1. Ti<sub>2</sub>MnFe (Pm-3m): DFT-PBEsol density 6.839 g/cm³, mean distance to the nearest neighbour 2.534 Å, lattice constant a 5.854 Å
2. platinum tetrafluoride (PtF<sub>4</sub>) (Fdd2): DFT (r2SCAN) mean phonon frequency (Pt) 189 cm-1, mean phonon frequency (F) 350 cm-1
3. ScTiSbO6 (P-31c), Sb on Ti's site, in the growth that favours it most: r2SCAN with HSE06 band edges (remark: further charges may be stable) formation energy with Fermi level at valence band top (charge +1) -3.17 eV, formation energy with Fermi level at valence band top (charge -1) 5.50 eV
4. Pb2CdBeTe4 (P3m1): DFT-PBEsol formation energy -0.16 eV per atom
5. CaBi6O4(PO4)4 (P-1): DFT (r2SCAN) electronic permittivity 4.18, ionic permittivity 25.6, refractive index 2.05, birefringence 0.066, reflectance below the gap 0.118, electronic polarisability 51.5 Å³ per formula unit
6. Zr(10-11) (P6<sub>3</sub>/mmc) with a Hf(10-11) (P6<sub>3</sub>/mmc) overlayer, fit 2: r2SCAN+rVV10 work of separation 4.10 J/m², shortest distance across 3.14 Å, contact potential 0.0456 eV
7. PuPd<sub>5</sub> (Cmmm): DFT (r2SCAN) computed band gap 0.00 eV
8. CaLaAlSn (Amm2), lattice fixed to that of CaLaGaSn: hybrid DFT (HSE06) transverse speed of sound in a polycrystal 2.644 km/s, elastic Debye temperature 282.9 K
9. Ti<sub>3</sub>Te<sub>7</sub> (P2<sub>1</sub>/m): r2SCAN+rVV10 formation energy -0.72 eV per atom
10. Hf3CP2 (P-3m1): DFT (r2SCAN) states at Fermi level with spin-orbit coupling 0.30 per eV per atom, cohesive energy with spin-orbit coupling 6.62 eV/atom
11. Y<sub>4</sub>Rh<sub>7</sub>Si<sub>6</sub> (Im-3m): DFT (r2SCAN) states at the Fermi level 0.51 per eV per atom
12. NaBaAs (F-43m): DFT (r2SCAN) (remark: doubtful) hole mass (harmonic mean over directions) 1.168 m_e
13. Ba<sub>2</sub>ZnN<sub>2</sub>(001) (I4/mmm) deposited on MoTe<sub>2</sub>(0001) (P6<sub>3</sub>/mmc): r2SCAN+rVV10 with HSE06 band edges valence offset (film less substrate) 0.551 eV, conduction offset (film less substrate) 0.526 eV
14. MgHf<sub>4</sub>N<sub>5</sub>(001) (I4/m), film thickness 8.9 Å: DFT-PBEsol surface energy 1.61 J/m²
15. Nd<sub>2</sub>CoS (Cmcm): r2SCAN+DMFT at 600 K with a fixed double counting, paramagnetic, with an assumed rate for phonons (remark: with mostly assumed scattering) resistivity at 600 K by DMFT 66 μΩ cm, Seebeck coefficient at 600 K by DMFT -17.2 μV/K
16. La<sub>2</sub>YAg<sub>2</sub> (P4/mbm): DFT (r2SCAN) volume 29.2 Å³ per atom
17. AgMg<sub>2</sub>InSe<sub>4</sub> (I-42m): r2SCAN+rVV10 bulk over shear modulus 3.57, longitudinal sound speed 3.96 km/s, transverse sound speed 1.79 km/s, mean sound speed 2.02 km/s, Debye temperature 201 K, minimum lattice thermal conductivity 0.47 W/(m K)
18. GaAl3O6 (P-1), O 1s core level: hybrid DFT (HSE06) binding energy from the valence band top 527.52 eV
19. Cs<sub>3</sub>Pa<sub>2</sub>S<sub>7</sub> (Cmmm): r2SCAN+rVV10 nearest neighbours (Pa–S) 2.50 Å, nearest neighbours (Cs–S) 3.64 Å
20. FrMgBr<sub>3</sub> (P6<sub>3</sub>/mmc): r2SCAN+rVV10 energy above hull 0.0 meV/atom, density 4.95 g/cm³, formation energy with spin-orbit coupling -1.884 eV/atom
21. cubic magnesium germanide: HSE06+SOC undoped Seebeck coefficient with scattering by density of states (300 K) -425 μV/K, undoped Seebeck coefficient with scattering by density of states (600 K) -268 μV/K, undoped Seebeck coefficient with scattering by density of states (900 K) -193 μV/K
22. Zr<sub>3</sub>Zn<sub>2</sub> (C2/m): DFT (r2SCAN) volume 19.5 Å³ per atom
23. Pd<sub>15</sub>CuBeBi<sub>7</sub> (P1): DFT (r2SCAN) shear modulus 22 GPa, Young's modulus 61 GPa
24. MnGe<sub>4</sub>Se<sub>5</sub> (I4): optPBE-vdW largest spin moment on one atom 4.176 μB
25. Ga<sub>3</sub>AlN<sub>2</sub>P<sub>2</sub> (R3m): DFT (r2SCAN) computed band gap 0.00 eV
26. Ga<sub>3</sub>AsP<sub>2</sub> (Cmc2<sub>1</sub>): hybrid DFT (HSE06) computed band gap 1.84 eV
27. TiP<sub>2</sub>S<sub>6</sub> (R3), two-dimensional crystal, number of layers: 2: r2SCAN+D3(BJ) mean electron effective mass 2.22 electron masses
28. CoPt<sub>7</sub> (Fm-3m): DFT (r2SCAN) mean Bader charge (Co) 0.81 e, mean Bader charge (Pt) -0.12 e
29. BaSrSi<sub>4</sub>O<sub>4</sub>N<sub>4</sub> (P1): DFT (r2SCAN) (remark: signs depend on the cell's orientation) piezoelectric stress coefficient (e31) 0.00 C/m², piezoelectric stress coefficient (e32) -0.14 C/m², piezoelectric stress coefficient (e33) -0.18 C/m², piezoelectric stress coefficient (e34) -0.01 C/m², piezoelectric stress coefficient (e35) 0.19 C/m², piezoelectric stress coefficient (e36) 0.00 C/m²
30. BaCaSiO4 (P212121), (001) surface: DFT (r2SCAN) surface energy 0.82 J/m²
31. CuNb3O8 (P21/c): HSE06+SOC undoped Seebeck coefficient (best conducting, 900 K) -542 μV/K
32. LiC<sub>4</sub>PN<sub>4</sub>F<sub>2</sub> (Pbcm): DFT (r2SCAN) electrons per atom (filled shells, F 2p) 5.5, band centre from the valence band top (filled shells, F 2p) -2.85 eV